First-principles data

PBEsol gives TiVGe2Si2 [F222] a volume of the unit cell (24 atoms) of 334.9 Å³.